DFT results

| formula | space group | case | measured | method | remark | result |
|---|---|---|---|---|---|---|
| AgCuAl2 | P6_3mc | - | - | HSE06 | - | theoretical bandgap energy 0.00 eV |
| Sc2C3N6 | R-3c | titanium on the scandium site, 1 out of 8 | - | r2SCAN | doubtful: the run may have ended in a false, metastable or unconverged electronic or spin state | mean dopant–neighbour distance over the 6 closest atoms 2.140 Å |
| Ba2Mg12Al5 | R-3m | - | - | r2SCAN | - | formation energy per atom -0.08 eV per atom |
| CuTaO3 | C2/m | - | - | r2SCAN | - | ε(0) 12.8 |
| Sr2SnTe2S2 | P21/m | - | - | r²SCAN+rVV10 | - | elastic stiffness C44 19.5 GPa; elastic stiffness C55 23.5 GPa; elastic stiffness C66 2.2 GPa; elastic stiffness C15 -4.3 GPa; elastic stiffness C25 1.3 GPa; elastic stiffness C35 3.3 GPa |
| Zn3(AsO4)2 | P2_1/c | oxygen vacancy, 4e position (0.28, 0.64, 0.47), grown under conditions most conducive to this defect | - | r²SCAN with HSE06 band edges | further charges may be stable | defect formation energy E^f for a mid-gap Fermi level 0.92 eV |
| NbSe2 | P6_3mc | - | - | HSE06+D3(BJ) | - | density of electronic states g(E) within roughly 0.4 eV on either side of the Fermi level 0.609 states/eV per atom |
| ThAl4C4 | I4/m | - | - | r²SCAN + SOC | The undoped crystal's own electrons and holes change the coefficient by 10 μV/K or more up to 10¹⁹ per cm³ at 300 K, up to 10²⁰ at 600 K and up to 10²⁰ at 900 K, and the second set's often at heavier doping and lower temperature too. Those values, of which some even have their sign reversed, hang on the gap, and on giving electrons and holes the same relaxation time. r2SCAN usually makes a gap too narrow. HSE06 gives these bands a gap of 0.35 eV | 300 K thermoelectric power (TEP) without doping -152 μV/K; 600 K thermoelectric power (TEP) without doping -90 μV/K; 900 K thermoelectric power (TEP) without doping -57 μV/K |
| CdBeS2 | I-42d | Al on Be's site | - | r²SCAN with HSE06 band edges | - | (0/+) donor level above the valence band 3.47 eV; (0/+) donor level below the conduction band 0.05 eV |
| Ti3NS3 | P2_1/m | - | - | r2SCAN | - | avg. Im ε_inter for λ from 800 to 2500 nm 19 |
| α-WB | I41/amd | - | formation enthalpy -71.1 kJ/mol (tetragonal, 298 K) | PET-MAD-S 1.6 (machine-learned potential) | - | formation energy per atom -0.39 eV per atom |
| Cs3(SeO4)F | I4/mcm | - | - | r2SCAN | - | formation energy per atom -1.86 eV per atom |
| RhSn2 | I4/mcm | ε_biax = +2% in the (110) plane, all other strains zero | - | MGGAC | - | density of electronic states g(E) within roughly 0.2 eV on either side of the Fermi level 0.404 states/eV per atom |
| YAu2Bi | Fm-3m | - | - | r2SCAN | - | reflectance at 450 nm 71 %; reflectance at 550 nm 65 %; reflectance at 633 nm 64 %; reflectance at 650 nm 64 % |
| Cu2ZnSnTeSe3 | Cm | electrons | - | r²SCAN + SOC | The undoped crystal's own electrons and holes change the coefficient by 10 μV/K or more up to 10¹⁹ per cm³ at 300 K, up to 10¹⁹ at 600 K and up to 10²⁰ at 900 K, and the second set's often at heavier doping and lower temperature too. Those values hang on the overlap, and on giving electrons and holes the same relaxation time. r2SCAN can close a real gap. HSE06 gives these bands a gap of 0.48 eV | Seebeck coefficient at 900 K and a carrier concentration of 1e+18 cm⁻³ -40 μV/K; Seebeck coefficient at 900 K and a carrier concentration of 1e+19 cm⁻³ -53 μV/K; Seebeck coefficient at 900 K and a carrier concentration of 1e+20 cm⁻³ -117 μV/K |
| Ba2CrO4 | I4/mmm | - | - | SevenNet-l3i5 (machine-learned potential) | - | bulk modulus K 75 GPa |